Task: estimate the r²SCAN+D4 result for tellurium-site antimony (SbTe) (site 3 of 5) in a sheet of In₂Ga₄Te₅Se (1/15 substitution) (remark: doubtful).
Answer: workfunction 5.26 eV

Q: What does r²SCAN+U give for CsMgUF₆ (Imma)?
A: The U-projected spin moment magnitude from a calculation with spin-orbit coupling is 2.41 μB.

Task: estimate the r2SCAN result for Sr3Pt2In3 (C2/m).
Answer: Re ε_r at 633 nm wavelength -7.1 and imaginary dielectric function ε_2(633 nm) 10

Task: estimate the PBEsol result for AgAu₂TeSe₃I (Cm).
Answer: formation energy per atom 0.00 eV per atom

Q: What does r2SCAN give for the (101) surface of Ta5W4Zn (P4/mmm) (9.5 Å film)?
A: The N(E) within ~0.2 eV of E_F is 0.637 states/eV per atom.

Q: What does r2SCAN give for MgPt₄ (Imma)?
A: The CIE L* is 86, the CIELAB a* is 1, the CIELAB b* is 2 and the chroma C* is 3.

Task: estimate the r2SCAN result for LaMg₃In₄ (P4/mmm).
Answer: ε″ (interband, 0.5 eV) 107, ε″ (interband, 0.75 eV) 96, ε″ (interband, 1 eV) 74, ε″ (interband, 1.25 eV) 51, ε″ (interband, 1.5 eV) 36 and ε″ (interband, 2 eV) 20

Task: estimate the r2SCAN result for α-Ta₂C.
Answer: N(E) within ~0.2 eV of E_F 0.224 states/eV per atom and average Fermi velocity 5.017 10⁵ m/s

Q: What does r2SCAN give for Ta3PtN (P21/m)?
A: The bare Drude plasma energy is 3.50 eV, the minimum Drude plasma frequency over polarization directions is 2.44 eV, the lowest plasmon frequency is 22.34 eV, the solar absorptance α_s (opaque) is 44 %, the visible light transmittance of a 10 nm film is 23 % and the width of the photon-energy range with hyperbolic dispersion is 0.00 eV.

Q: What does r2SCAN give for Rh₂AgZn₃ (P4/mmm)?
A: The 4d-projected electron count per Rh site in the occupied bands is 8.8, the mean energy of the filled rhodium 4d states measured from the Fermi level is -2.16 eV, the 4d-projected electron count per Ag site in the occupied bands is 9.9, the mean energy of the filled silver 4d states measured from the Fermi level is -5.44 eV, the 3d-projected electron count per Zn site in the occupied bands is 10 and the mean energy of the filled zinc 3d states measured from the Fermi level is -7.19 eV.

Task: estimate the rVV10 result for MgNi2Cl6 (C2/m).
Answer: electron effective mass m* 2.01 m_e

Q: What does r2SCAN give for MgBe₂Se₂S (Cc)?
A: The computed band-gap energy is 3.32 eV.